crystal  symmetry  functional  remark  total spin moment [μB per formula unit]
BiSnSe₂Br  Pnma, #62  r2SCAN+rVV10  -  0.00
YInTe3  Ama2  r2SCAN+rVV10  -  0.00
Fe₆Ni₅Pd  Cmmm, #65  r2SCAN  -  21.01
GdMg₈Rh  P4/m, #83  r2SCAN  -  8.36
τ-Zr₂Co₂₁B₆  -  PBE  -  19.88
KCuAl₂SeS₃  Ama2, #40  r2SCAN+rVV10  -  0.00
Ba₄EuPt₃O₁₂  C2/m, #12  r2SCAN  -  5.0
LiMg₃Ga₈  P3m1, #156  r2SCAN  -  0.00
Pd₁₄AuGe  Amm2, #38  r2SCAN  -  3.30
Ti₂CdC  P6₃/mmc, #194  r2SCAN  -  0.00
Sc₂CSb  R3̄m, #166  r2SCAN  -  0.00
Er₅Ga₃  P6₃/mcm, #193  r2SCAN  4f moments left out  0.78
tantalum oxytrifluoride  P4̄, #81  r2SCAN+rVV10  -  0.00
CuNiS₆  P2/m, #10  r2SCAN+rVV10  -  0.67
Ru₂CoSn  F4̄3m, #216  WC  another spin order may be lower  3.24
Mn3Fe2Si3  P63/mcm  r2SCAN  -  12.91